Calculated properties

When TmRh3C (Pm-3m) is calculated with r²SCAN, the Tm RMS displacement per axis at 298 K is 0.071 Å, the Rh RMS displacement per axis at 298 K is 0.072 Å and the C RMS displacement per axis at 298 K is 0.074 Å. We ran r²SCAN on orthorhombic BaCu2S2 and found that its Ba RMS displacement per axis at 298 K is 0.093 Å, its Cu RMS displacement per axis at 298 K is 0.126 Å and its S RMS displacement per axis at 298 K is 0.089 Å. When trigonal SrMgZnF6 (P-31c) is calculated with r²SCAN, the Sr RMS displacement per axis at 298 K is 0.098 Å, the Mg RMS displacement per axis at 298 K is 0.096 Å, the Zn RMS displacement per axis at 298 K is 0.096 Å and the F RMS displacement per axis at 298 K is 0.124 Å. We ran r²SCAN on hexagonal Mn5Ge3 (P63/mcm) and found that its Mn RMS displacement per axis at 298 K is 0.082 Å and its Ge RMS displacement per axis at 298 K is 0.074 Å. When rhombohedral SrMn(SO4)2 (R-3) is calculated with r2SCAN+U, the Sr RMS displacement per axis at 298 K is 0.107 Å, the Mn RMS displacement per axis at 298 K is 0.093 Å, the S RMS displacement per axis at 298 K is 0.081 Å and the O RMS displacement per axis at 298 K is 0.108 Å.